First-principles data

[r2SCAN+rVV10 and r2SCAN] CdI2-type platinum(IV) oxide: electron polaron coupling constant α = 0.350, electron-polaron binding energy Eb = 28 meV, electron polaron mass = 0.99 mₑ, hole Fröhlich coupling constant = 0.598, Eb (hole polaron) = 47 meV, hole polaron effective mass = 2.7 mₑ
[r2SCAN] Ti4Cr2Ge5 (space group Ibam): 3d-projected electron count per Ti site in the occupied bands = 3.0, centroid of the occupied Ti 3d PDOS (EF = 0) = -1.89 eV, 3d-projected electron count per Cr site in the occupied bands = 5.1, centroid of the occupied Cr 3d PDOS (EF = 0) = -2.38 eV, 4s-projected electron count per Ge site in the occupied bands = 1.4, centroid of the occupied Ge 4s PDOS (EF = 0) = -9.29 eV
[r2SCAN] ZnBeSe₂ (zinc beryllium selenide) (space group No. 31): second-order elastic constant C44 = 34.7 GPa, second-order elastic constant C55 = 31.7 GPa, second-order elastic constant C66 = 40.3 GPa
[HSE06] NiRh₂F₁₂ (nickel rhodium fluoride) (space group No. 2): max abs(m) in Ni atomic spheres = 1.75 μB, max abs(m) in Rh atomic spheres = 1.00 μB, max abs(m) in F atomic spheres = 0.21 μB
[HSE06] RbRh₃S₅ (rubidium rhodium sulfide) (space group No. 12): calculated E_gap = 1.2 eV
[r2SCAN+rVV10] BaMnSe₃ (barium manganese selenide) (space group No. 11): EFG tensor eigenvalue Vzz for Ba = 4.79 ×10²¹ V/m², asymmetry parameter of the electric field gradient at Ba = 0.89, magnitude of the Ba quadrupole coupling constant = 27.3 MHz, highest Ba NQR frequency = 15.4 MHz, EFG tensor eigenvalue Vzz for Mn = -1.05 ×10²¹ V/m², asymmetry parameter of the electric field gradient at Mn = 0.16
[r2SCAN+rVV10] GdTeAt (space group Pmmn): Gd–Te nearest-neighbor distance = 3.08 Å, Gd–At nearest-neighbor distance = 3.15 Å
[MACE-MPA-0 (machine-learned potential)] Ca3ZnO (space group Pm-3m), -2% biaxial strain in the (110) plane: elastic strain energy = 5.643 meV atom⁻¹, average of the two in-plane principal stresses (tension taken as positive) = -1.994 GPa
[LDA] Nb₃S₅Se (space group No. 156): D(E) averaged from about 0.2 eV below to about 0.2 eV above EF = 0.940 states/eV per atom
[HSE06+D3] MgCd₄S₅ (magnesium cadmium sulfide) (space group No. 82): cell volume per atom = 24 A^3/atom
[r2SCAN] Sr₅Nb₄O₁₅ (strontium niobium oxide) (space group No. 164): energy above the hull (EAH) = 15 meV atom⁻¹, cohesive energy = 6.42 eV/atom, crystal density = 5.45 g cm⁻³ [measured: Sr5Nb4O15 (phase not stated): density 5.49 g/cm³ (from XRD lattice parameters)]
[r2SCAN+rVV10 with HSE06 band edges] Au(111)/Ca₂Sn(001) contact (remark: this method failed a lab check: a barrier's change between two metals on one substrate): barrier height ΦBn = 0.542 eV, barrier height ΦBp = -0.163 eV